DFT results

Calculations on ScLa<sub>3</sub>H<sub>4</sub>I<sub>8</sub> (space group Imm2) with HSE06+D3 yield a mixing energy relative to LaHI<sub>2</sub> and ScHI<sub>2</sub> in the P63/mmc structure of 24.58 meV atom⁻¹.